Computed values

DFT (r2SCAN) run on tetragonal Cs2Rb2K2O (I4_1/acd) finished: net moment = 0.00 μB/formula unit
DFT-PBE run on tetragonal LaAuSb2 (P4/nmm) finished: net moment per formula unit = 0.00 μB
DFT-PBE run on monoclinic PdCo2 (C2/m) (remark: another spin order may be lower) finished: M_tot per f.u. = 3.84 μB
DFT (r2SCAN) run on orthorhombic Zr3IrN (Cmcm) finished: total spin moment per formula unit = 0.00 μB